{"compound": "Sr2Zn2Al", "space_group": "Immm, no. 71", "method": "MS-B86bl", "atomic volume [Å3/atom]": 27.0}
{"compound": "CoFeCm2O6", "space_group": "P21/c", "method": "r2SCAN+U", "E_VBM − E_VBM(opposite spin) [eV]": 0.46, "onset of opposite-spin states above the bottom of the conduction band [eV]": 0.43}
{"compound": "Pu5Pt3", "space_group": "P6_3/mcm, no. 193", "method": "r2SCAN", "DOS at EF with SOC [per eV per atom]": 1.45}
{"compound": "ZrAgIn", "space_group": "P-6m2, no. 187", "method": "r2SCAN", "In 5p orbital occupancy per atom": 2.7, "occupied In 5p band center relative to the Fermi level [eV]": -2.55}
{"compound": "CdZnTe2", "space_group": "P-4m2, no. 115", "method": "r2SCAN", "hole polaron binding energy (Fröhlich model) [meV]": 12, "large-polaron binding energy for electrons [meV]": 6}
{"compound": "NiGe", "space_group": "P6_3/mmc, no. 194", "method": "r2SCAN", "NN Ni–Ge separation [Å]": 2.41}
{"compound": "In8As7Sb", "space_group": "P-4m2, no. 115", "method": "HSE06", "computed Eg (direct) [eV]": 0.296, "hole conductivity effective mass (directional harmonic mean) [m_0]": 0.051}
{"compound": "CdZnSe2", "space_group": "P3m1, no. 156", "system": "Se interstitial (Se(i))", "method": "HSE06", "transition level ε(+1/+2) measured from the VBM [eV]": 0.08, "transition level ε(+1/+2) measured down from the CBM [eV]": 1.68, "transition level ε(0/+1) measured from the VBM [eV]": 0.19, "transition level ε(0/+1) measured down from the CBM [eV]": 1.57}
{"compound": "CaPt2Sb2", "space_group": "P2_1/m, no. 11", "method": "r2SCAN", "elastic stiffness C46 [GPa]": -2.6}
{"compound": "YAl2N3", "space_group": "Cmc2_1, no. 36", "method": "r2SCAN", "bulk/shear modulus ratio": 2.14, "longitudinal elastic wave velocity (vl) [km s⁻¹]": 8.33, "transverse sound velocity [km s⁻¹]": 4.47, "mean sound speed [km s⁻¹]": 4.99, "θD [K]": 641, "minimum lattice thermal conductivity [W m-1 K-1]": 1.8}
{"compound": "VCoGe2", "space_group": "P4/nmm, no. 129", "system": "+0.5% biaxial strain parallel to (001)", "method": "r2SCAN", "density of states within about 0.2 eV of the Fermi energy [states/eV per atom]": 0.700, "energy relative to the unstrained structure [meV per atom]": 0.713, "average in-plane stress (tensile positive) [GPa]": 1.599}
{"compound": "Ca2La2Rh3", "space_group": "R-3m", "method": "r2SCAN", "unscreened Drude plasma frequency ħω_p [eV]": 3.25, "minimum Drude plasma frequency over polarization directions [eV]": 1.85, "lowest-energy plasmon [eV]": 10.87, "plasmonic quality factor −ε1/ε2 at 633 nm": 0.28, "opaque-surface solar absorptance α_sol [%]": 44, "daylight transmission at 10 nm thickness [%]": 34}